LiMnH3 (Pmmn) by DFT (r2SCAN) => E_hull 0.0 meV per atom, cohesive energy 2.59 eV atom⁻¹, electronic density of states at the Fermi level N(EF) 0.15 per eV per atom, bare electronic specific heat coefficient γ 1.80 mJ/(mol K²), crystal density 3.04 g/cm³